Compound & Symmetry & Theory & Result \\
\hline
GeCuTe2 & P4/mmm & PET-OMat-S (machine-learned potential) & cell volume 94.73 Å³; number of formula units Z 1 \\
ilmenite-type CuVO3 & R-3 & r²SCAN+U & cell volume (hexagonal axes) 296.1 Å³; number of formula units Z 6; volume per atom 9.870 Å³ \\
hexagonal cadmium telluride & - & PBEsol & cell volume 136.9 Å³; number of atoms in the cell 4 \\
Sr(NO3)2 & Pa-3 & HSE06 & cell volume (Z = 4) 482.8 Å³ \\
WNi4 & I4/m & LDA & cell volume 109.6 Å³; number of formula units Z 2 \\
AgNp$_3$Rb$_2$S$_8$ & P1 & r²SCAN+rVV10 & cell volume (14 atoms) 422.5 Å³ \\
CdLi$_2$Se$_3$SiTe & Cm & PBEsol & cell volume 396.8 Å³; number of formula units Z 2; volume per atom 24.80 Å³ \\
Pb2CrTaO6 & Fm-3m & r2SCAN & cell volume 500.8 Å³; number of formula units Z 4; volume per atom 12.52 Å³ \\
AlAsGa$_3$N$_3$ & Cm & HISS & cell volume 211.6 Å³; number of formula units Z 2 \\
O$_4$Rb$_3$Ta & Pnma & r2SCAN & cell volume (Z = 4) 711.7 Å³ \\
AlGaO$_3$ & Pm$\bar{3}$m & revTPSS & cell volume 48.14 Å³; number of atoms in the cell 5 \\
spinel magnesium scandium selenide & Fd$\bar{3}$m & r2SCAN & cell volume 1393 Å³; number of atoms in the cell 56 \\
AgNO$_3$ (silver nitrate) & Pbca & HSE06+D3 & cell volume (40 atoms) 519.6 Å³ \\
SnGe3STeSe2 & Pm & AM05 & cell volume 195.3 Å³; number of formula units Z 1 \\
ordered Sn$_{0.1}$Ge$_{0.2}$Si$_{0.7}$ & R3m & PET-OMat-S (machine-learned potential) & cell volume (hexagonal axes) 672.0 Å³; number of atoms in the cell 30 \\
O$_{13}$Sr$_6$Te$_2$ & P1 & r2SCAN & cell volume 334.5 Å³; number of atoms in the cell 21 \\
C15 NpFe2 & Fd-3m & r2SCAN & cell volume 377.8 Å³; number of formula units Z 8 \\
Bi$_5$In$_2$O$_{12}$ & C2/m & r2SCAN & cell volume 549.9 Å³; number of formula units Z 2 \\
Ca$_3$O$_{12}$SrZr$_4$ & R3 & r2SCAN & cell volume (hexagonal axes, 60 atoms) 806.4 Å³ \\
GeHf$_2$O$_8$Zr & Amm2 & LDA & cell volume (24 atoms) 251.0 Å³; volume per atom 10.46 Å³ \\
CsAg2TaS4 & Ama2 & r²SCAN+rVV10 & cell volume (Z = 4) 900.8 Å³ \\
YScGe2O7 & C2 & HSE06 & cell volume (22 atoms) 288.5 Å³; volume per atom 13.11 Å³ \\
Hg$_7$MgSSe$_7$ & P3m1 & PBEsol & cell volume 449.2 Å³; number of formula units Z 1 \\
zinc-blende GeSi & F$\bar{4}$3m & r2SCAN & cell volume 170.5 Å³; number of formula units Z 4 \\
ordered Zr$_{0.5}$Ti$_{0.5}$Ni$_3$ & Cmmm & HSE06 & cell volume (16 atoms) 194.0 Å³ \\
RhTi$_2$ & Fd$\bar{3}$m & PBEsol & cell volume 353.3 Å³; number of atoms in the cell 24 \\
AlLa$_2$Ni$_4$Si$_3$ & P$\bar{4}$m2 & BEEF-vdW & cell volume (10 atoms) 167.0 Å³ \\
CaMg$_2$Pt$_2$ & I4/mmm & PBEsol & cell volume (Z = 2) 202.1 Å³ \\
CdHgSe2 & P3m1 & Stillinger-Weber (force field) & cell volume (4 atoms) 111.7 Å³; volume per atom 27.91 Å³ \\
F$_2$NbO$_4$V & P3$_1$ & r²SCAN+rVV10 & cell volume 300.2 Å³; number of atoms in the cell 24; volume per atom 12.51 Å³ \\
Al4Si2SeS & C2 & HSE06 & cell volume (16 atoms) 359.2 Å³; volume per atom 22.45 Å³ \\
AuHf$_2$ & I4/mmm & PBEsol & cell volume 118.4 Å³; number of formula units Z 2 \\